First-principles data

compound & method & G [GPa] & Young's modulus [GPa] & experimental value \\
\hline
alpha-caesium chloride & r2SCAN meta-GGA & 11 & 27 & shear modulus = 10 GPa, Young's modulus = 25 GPa (cubic, 293 K, polycrystal average from single-crystal data) \\